Computed values

Within r2SCAN, FeNi₃Cu (P2₁/m, monoclinic) is found to have an energy above hull (E_hull) of 96 meV atom⁻¹, an E_coh of 4.51 eV per atom, a total DOS at the Fermi energy of 0.96 per eV per atom, a band value of the electronic specific heat coefficient of 11.35 mJ/(mol K²) and a crystallographic density D_x of 8.97 g/cm^3. TbRu₂B₂ (I4/mmm, tetragonal) was studied in PBEsol+DMFT, where its Sommerfeld parameter γ equals 8.330 mJ/(mol K²). Within PBEsol+DMFT, TaCo (P6₃/mmc, hexagonal) is found to have a Sommerfeld parameter γ of 6.724 mJ/(mol K²). Within r²SCAN+U, CsUCl₄ (C2/c, monoclinic) is found to have an isochoric heat capacity C_V at T = 50 K of 66.6 J/(mol K), an isochoric heat capacity C_V at T = 100 K of 112.2 J/(mol K), an isochoric heat capacity C_V at T = 200 K of 138.0 J/(mol K), an isochoric heat capacity C_V at T = 298 K of 144.0 J/(mol K), an isochoric heat capacity C_V at T = 600 K of 148.2 J/(mol K) and an isochoric heat capacity C_V at T = 1000 K of 149.4 J/(mol K). Within r2SCAN, Li₂CeMgSe₄ (P2/m, monoclinic) is found to have a S_vib(50 K) of 33.6 J/(mol K), a S_vib(100 K) of 105.6 J/(mol K), a S_vib(200 K) of 217.6 J/(mol K), a S_vib(298 K) of 292.0 J/(mol K), a S_vib(600 K) of 428.0 J/(mol K) and a S_vib(1000 K) of 528.8 J/(mol K). Within r2SCAN, LaGaGe (Cc, monoclinic) is found to have an energy above hull (E_hull) of 8 meV atom⁻¹, an E_coh of 4.40 eV per atom, a total DOS at the Fermi energy of 0.20 per eV per atom, a band value of the electronic specific heat coefficient of 1.38 mJ/(mol K²) and a crystallographic density D_x of 6.65 g/cm^3. LaNi2In5 (Immm) was studied in r2SCAN, where its energy above hull (E_hull) equals 41 meV atom⁻¹, its E_coh equals 3.54 eV per atom, its total DOS at the Fermi energy equals 0.35 per eV per atom, its band value of the electronic specific heat coefficient equals 6.72 mJ/(mol K²) and its crystallographic density D_x equals 8.02 g/cm^3. SnSi₂ (I4̄m2, tetragonal) was studied in PET-OMAD-S (machine-learned potential), where its lowest zone-center optical phonon frequency (negative if imaginary) equals 60.75 cm-1, its average linear thermal expansion coefficient at 300 K equals 3.774 ×10⁻⁶ K⁻¹, its thermodynamic Grüneisen parameter γ_th at 300 K equals 0.504, its C_P(T = 300 K) equals 65.52 J/(mol K) and its entropy at 298.15 K equals 84.84 J/(mol K). Within r2SCAN, SrCuAs (P6₃/mmc, hexagonal) is found to have a lowest zone-center optical phonon frequency (negative if imaginary) of 79.67 cm-1, an average linear thermal expansion coefficient at 300 K of 14.12 ×10⁻⁶ K⁻¹, a thermodynamic Grüneisen parameter γ_th at 300 K of 1.487, a C_P(T = 300 K) of 73.56 J/(mol K) and an entropy at 298.15 K of 113.22 J/(mol K). Sc₂HfZr₄ (R3m, rhombohedral) was studied in r2SCAN, where its E_coh equals 5.28 eV per atom, its total DOS at the Fermi energy equals 0.97 per eV per atom, its band value of the electronic specific heat coefficient equals 16.10 mJ/(mol K²), its crystallographic density D_x equals 6.36 g/cm^3 and its formation energy per atom including spin-orbit coupling equals 0.025 eV per atom. ScZr₃ (P6₃/mmc, hexagonal) was studied in r2SCAN, where its energy above hull (E_hull) equals 7 meV atom⁻¹, its E_coh equals 5.28 eV per atom, its total DOS at the Fermi energy equals 0.70 per eV per atom, its band value of the electronic specific heat coefficient equals 6.60 mJ/(mol K²) and its crystallographic density D_x equals 5.61 g/cm^3. Within PBEsol+DMFT, cubic perovskite BaMoO3 (Pm-3m) (+3.6% biaxial strain in the (001) plane, other dimensions held) is found to have a Sommerfeld parameter γ of 11.240 mJ/(mol K²). ZrMoSe₃Te (P3m1, trigonal) (under an applied pressure of 4 GPa) was studied in PBEsol+DMFT, where its Sommerfeld parameter γ equals 6.096 mJ/(mol K²). Hf2Pd4In3 (P-3m1) was studied in r2SCAN, where its energy above hull (E_hull) equals 93 meV atom⁻¹, its E_coh equals 4.62 eV per atom, its total DOS at the Fermi energy equals 0.49 per eV per atom, its band value of the electronic specific heat coefficient equals 10.44 mJ/(mol K²), its crystallographic density D_x equals 11.46 g/cm^3 and its formation energy per atom including spin-orbit coupling equals -0.579 eV per atom. Within PBEsol, W₂RuPt (P4/mmm, tetragonal) is found to have an entropy at 298.15 K of 138.76 J/(mol K). C54 TiSi₂ (+2.25% [100]/[001] shear strain) was studied in PBEsol+DMFT, where its Sommerfeld parameter γ equals 2.874 mJ/(mol K²). In experiments on unstrained TiSi2 (face-centred orthorhombic, Fddd), the Sommerfeld coefficient is 3.36 mJ/(mol K²) (single crystal, low-temperature heat capacity).